Simulation summary

* strontium scandium hafnium oxide (Sr2ScHfO6) (space group C2/m): r2SCAN meta-GGA nearest neighbours (Hf–O) 2.07 Å, nearest neighbours (Sc–O) 2.08 Å, nearest neighbours (Sr–O) 2.53 Å
* cesium sodium selenide (CsNaSe) (space group P4/nmm): r²SCAN+rVV10 nearest neighbours (Na–Se) 2.93 Å, nearest neighbours (Cs–Se) 3.66 Å
* SrMg30CrO32 (space group P4/mmm): r²SCAN+U nearest neighbours (Cr–O) 1.96 Å, nearest neighbours (Mg–O) 1.96 Å, nearest neighbours (Sr–O) 2.28 Å
* Sc4Pd2Al (space group R-3m): r2SCAN meta-GGA nearest neighbours (Sc–Pd) 2.74 Å, nearest neighbours (Sc–Al) 2.91 Å
* scandium cobalt germanide (Sc3Co8Ge) (space group R3m): r2SCAN meta-GGA nearest neighbours (Co–Co) 2.39 Å, nearest neighbours (Co–Ge) 2.76 Å, nearest neighbours (Sc–Co) 2.76 Å
* barium zinc nitride (Ba2ZnN2) (space group I4/mmm): r2SCAN meta-GGA nearest neighbours (Zn–N) 1.82 Å, nearest neighbours (Ba–N) 2.63 Å
* zirconium nitride (Zr4N3) (space group C2/m): r2SCAN meta-GGA nearest neighbours (Zr–N) 2.23 Å
* V4PdPt5 intermetallic (space group P4/mmm): r2SCAN meta-GGA nearest neighbours (V–Pt) 2.66 Å, nearest neighbours (Pd–Pd) 2.72 Å, nearest neighbours (Pt–Pt) 2.72 Å, nearest neighbours (V–V) 2.72 Å
* rubidium copper zirconium chloride (RbCu2ZrCl8) (space group P-1): r²SCAN+U+rVV10 nearest neighbours (Cu–Cl) 2.22 Å, nearest neighbours (Zr–Cl) 2.42 Å, nearest neighbours (Rb–Cl) 3.25 Å
* TiPdAg2 intermetallic (space group P4mm): r2SCAN meta-GGA nearest neighbours (Ti–Pd) 2.69 Å, nearest neighbours (Pd–Ag) 2.88 Å, nearest neighbours (Ag–Ag) 2.89 Å
* Pu3Ga4Al7 (space group C2/m): r2SCAN meta-GGA nearest neighbours (Ga–Al) 2.53 Å, nearest neighbours (Pu–Ga) 3.09 Å
* rhodium platinum antimonide (RhPt3Sb4) (space group P2/m): r2SCAN meta-GGA nearest neighbours (Rh–Sb) 2.72 Å, nearest neighbours (Pt–Sb) 2.74 Å, nearest neighbours (Pt–Pt) 2.77 Å
* yttrium gold nitride (Y3AuN) (space group Pm-3m): r2SCAN meta-GGA nearest neighbours (Y–N) 2.37 Å, nearest neighbours (Y–Au) 3.35 Å
* sodium neodymium copper sulfide (NaNd2CuS4) (space group Cmcm): r2SCAN meta-GGA nearest neighbours (Cu–S) 2.34 Å, nearest neighbours (Nd–S) 2.78 Å, nearest neighbours (Na–S) 3.03 Å
* bismuth tin telluride (BiSn4Te7) (space group P-3m1): r²SCAN+rVV10 nearest neighbours (Sn–Te) 2.96 Å, nearest neighbours (Bi–Te) 3.14 Å
* AgIO3 (space group Pbca): r²SCAN+rVV10 nearest neighbours (I–O) 1.82 Å, nearest neighbours (Ag–O) 2.31 Å
* MgGa6Al5 intermetallic (space group C2/m): r2SCAN meta-GGA nearest neighbours (Al–Al) 2.82 Å, nearest neighbours (Ga–Al) 2.83 Å, nearest neighbours (Mg–Ga) 2.86 Å
* Ag2Pd14Te9 (space group I4/m): r2SCAN meta-GGA nearest neighbours (Pd–Te) 2.68 Å, nearest neighbours (Ag–Pd) 2.94 Å
* cobalt iridium telluride (Co5IrTe12) (space group C2/m): r²SCAN+rVV10 nearest neighbours (Co–Te) 2.53 Å, nearest neighbours (Ir–Te) 2.64 Å
* CrPd15Cu4 (space group P4/mmm): r2SCAN meta-GGA nearest neighbours (Pd–Cu) 2.71 Å, nearest neighbours (Pd–Pd) 2.71 Å, nearest neighbours (Cr–Pd) 2.72 Å
* ZrInBi2 intermetallic (space group P4/mmm): r²SCAN+rVV10 nearest neighbours (Bi–Bi) 3.06 Å, nearest neighbours (Zr–Bi) 3.21 Å, nearest neighbours (Zr–In) 3.26 Å
* calcium magnesium mercury chloride (CaMgHgCl6) (space group P-31c): r²SCAN+rVV10 nearest neighbours (Mg–Cl) 2.50 Å, nearest neighbours (Hg–Cl) 2.67 Å, nearest neighbours (Ca–Cl) 2.74 Å
* thallium silver iridium bromide (TlAg2IrBr8) (space group P2/m): r²SCAN+rVV10 nearest neighbours (Ir–Br) 2.48 Å, nearest neighbours (Tl–Br) 2.80 Å, nearest neighbours (Ag–Br) 2.81 Å
* Cs3LaN18 (space group P-1): r2SCAN meta-GGA nearest neighbours (N–N) 1.16 Å, nearest neighbours (La–N) 2.57 Å, nearest neighbours (Cs–N) 3.15 Å
* barium silver hafnium selenide (Ba2AgHfSe5) (space group Cmc21): r²SCAN+rVV10 nearest neighbours (Ag–Se) 2.50 Å, nearest neighbours (Hf–Se) 2.60 Å, nearest neighbours (Ba–Se) 3.17 Å
* Sc5ZrNi6 (space group Cmmm): r2SCAN meta-GGA nearest neighbours (Zr–Ni) 2.69 Å, nearest neighbours (Sc–Ni) 2.70 Å
* lithium iron fluoride (LiFe2F6) (space group P42/mnm): r²SCAN+U nearest neighbours (Li–F) 1.95 Å, nearest neighbours (Fe–F) 1.97 Å
* YCuSe2 (space group C2/m): r2SCAN meta-GGA nearest neighbours (Cu–Se) 2.45 Å, nearest neighbours (Y–Se) 2.85 Å
* cubic quadruple perovskite Mn7LaO12: r2SCAN meta-GGA nearest neighbours (Mn–O) 1.94 Å, nearest neighbours (La–O) 2.65 Å
* RuRbBrCl6 (space group P1): r²SCAN+rVV10 nearest neighbours (Ru–Cl) 2.28 Å, nearest neighbours (Br–Cl) 2.40 Å, nearest neighbours (Rb–Cl) 3.28 Å
* NbSe2Cl2 (space group P-1): r²SCAN+rVV10 nearest neighbours (Se–Se) 2.28 Å, nearest neighbours (Nb–Cl) 2.60 Å
* Mn4ZnGa3 (space group Pmmm): r2SCAN meta-GGA nearest neighbours (Mn–Ga) 2.66 Å, nearest neighbours (Mn–Zn) 2.68 Å